DFT results

[r²SCAN] Al3GaN4 in Cm: shear modulus = 127 GPa, elastic modulus (E) = 317 GPa, Poisson's ratio = 0.25, crystal density = 4.03 g cm⁻³, bulk modulus (K) = 207 GPa, universal anisotropic index = 0.06
[HSE06] Zn4SSe2Te in R3m: calculated band-gap energy = 0.0 eV
[r2SCAN+U] MoO8P2Pb in C2/c: largest sphere-integrated spin magnetisation = 1.06 Bohr magnetons, relative energy of the lowest-lying non-altermagnetic spin structure (lowest altermagnet taken as zero) = -182 meV per magnetic atom
[r2SCAN with HSE06 band edges] Br3CLiN2Sr2 in Fd-3m, Na atom occupying a Sr lattice site (remark: further charges may be stable): emission FWHM at 300 K for electron capture in charge state 0 = 0.60 eV
[r²SCAN] Al5SrY4 in P4/mmm: resistivity–mean free path product along the worst axis = 60.1 ×10⁻¹⁶ Ω m²
[r²SCAN] MoO7SeZn2 in P2_1: electron Fröhlich parameter α_e = 4.87, binding energy of the electron polaron = 254 meV, valence-band Fröhlich constant = 6.71, average LO phonon energy = 49 meV
[r2SCAN+rVV10] C2In2VZr3 in P3m1: ΔE_f = -0.7 eV per atom
[mBEEF] CuNSTi in R-3m, P = 8 GPa: calculated band-gap energy = 0.2 eV
[r²SCAN] BaMgInSn2 in I-4m2: unscreened Drude ħω_p = 3.96 eV, minimum unscreened ħω_p over polarizations = 2.97 eV, energy of the lowest-lying plasmon = 10.95 eV, solar absorptance of an opaque sample = 46 %, visible light transmission (VLT) through a 10 nm film = 19 %, bandwidth of hyperbolic dispersion = 0.00 eV
[r2SCAN with HSE06 band edges] ilmenite-type O3TiZn in R-3, interstitial Ti (remark: further charges may be stable): unpaired-spin count for q = +4 = 0.00, unpaired-spin count for q = +3 = 1, unpaired-spin count for q = +2 = 0.00
[r²SCAN] Y2Hf2O5S2 in I4/mmm: elastic tensor component C11 = 251 GPa, elastic tensor component C12 = 66.2 GPa, elastic tensor component C13 = 106 GPa, elastic tensor component C33 = 219 GPa, elastic tensor component C44 = 39.0 GPa, elastic tensor component C66 = 86.5 GPa
[r²SCAN] Y3Mg3Rh2Ga in P-62m: elastic tensor component C11 = 101 GPa, elastic tensor component C12 = 51.9 GPa, elastic tensor component C13 = 72.0 GPa, elastic tensor component C33 = 95.8 GPa, elastic tensor component C44 = 41.4 GPa